Simulation summary

With DFT-r2SCAN, we obtain for AlBaSi (P-6m2) an atomic volume of 27.9 Å3/atom.

Calculations on Tl7BaNa (P-6m2) with DFT-r2SCAN yield an atomic volume of 30.8 Å3/atom.